First-principles data

Crystal & Space group & Theory & Remark & Result \\
\hline
scheelite-type barium tungstate & - & PBEsol & - & volume of the unit cell (24 atoms) 397.4 Å³ \\
Ta2NbMoP4 & P3m1 & WC & - & conventional cell volume 122.2 Å³; number of atoms in the cell 8 \\
TeSe2 & C2 & PET-OMat-S+D3(BJ) (machine-learned potential) & doubtful: it relaxed to a cell whose proportions differ from the given one's by over 8% & volume of the unit cell (Z = 2) 161.5 Å³ \\
UCuGe & P-6m2 & r²SCAN & - & volume of the conventional unit cell 59.27 Å³; number of formula units Z 1 \\
RbAlP & C2/m & PET-OMat-S+D3(BJ) (machine-learned potential) & - & unit cell volume 300.9 Å³; number of formula units Z 4; volume per atom 25.07 Å³ \\
Mg5TaO6 & C2/m & vdW-DF2 & doubtful: a missing or small moment may come from starting with too little spin, or none & unit cell volume 254.0 Å³; number of formula units Z 2 \\
Na3Cu5O4 & Cm & PBE & - & cell volume (24 atoms) 346.2 Å³ \\
CuBiSe2 & R-3m & r²SCAN & - & conventional cell volume (hexagonal axes) 269.1 Å³; number of atoms in the cell 12 \\
FeRu & Pm-3m & r²SCAN & - & conventional cell volume 25.96 Å³; number of atoms in the cell 2 \\
MnFeSn4 & P4/nbm & r²SCAN & - & unit cell volume 240.8 Å³; number of atoms in the cell 12; volume per atom 20.07 Å³ \\
Mg2ZnBN3 & P6_3/mmc & r²SCAN & - & unit cell volume (14 atoms) 168.8 Å³ \\
CaHfO3 & Cmcm & HSE06 & - & unit cell volume (Z = 4) 249.8 Å³ \\
NaAgIn2Se4 & Fmm2 & PBEsol & - & cell volume 914.8 Å³; number of atoms in the cell 32; volume per atom 28.59 Å³ \\
MnSb2O4 & P42/mbc & r²SCAN & - & unit cell volume (Z = 4) 457.0 Å³ \\
MgCd3S3Se & Pmmm & r²SCAN & - & unit cell volume 163.4 Å³; number of atoms in the cell 8; volume per atom 20.42 Å³ \\
Ga2Al2BN5 & Imm2 & r²SCAN & - & conventional cell volume 196.1 Å³; number of formula units Z 2 \\
Sr2AgO6I & Fm-3m & PBE & - & conventional cell volume (40 atoms) 600.6 Å³ \\
Cs6O2ICl & P-6m2 & SevenNet-l3i5 (machine-learned potential) & - & unit-cell volume 412.9 Å³; number of formula units Z 1 \\
KClO4 & Pnma & r2SCANh & - & unit cell volume 356.9 Å³; number of atoms in the cell 24 \\
PdNi6 & Immm & MEAM (force field) & - & cell volume V (14 atoms) 162.1 Å³; volume per atom 11.58 Å³ \\
Rb2TaSCl5 & I4mm & PET-MAD-S 1.6+D3(BJ) (machine-learned potential) & - & conventional cell volume (Z = 2) 494.3 Å³; volume per atom 27.46 Å³ \\
cesium strontium chloride (CsSrCl3) & Cmcm & r2SCAN+rVV10 & - & conventional cell volume (20 atoms) 664.0 Å³ \\
Sc4AuGa3 & P4/mmm & r2SCAN+rVV10 & - & volume of the unit cell 149.4 Å³; number of atoms in the cell 8; volume per atom 18.68 Å³ \\
KTlCo2O4 & I-4 & r2SCAN+U & - & cell volume (16 atoms) 244.8 Å³ \\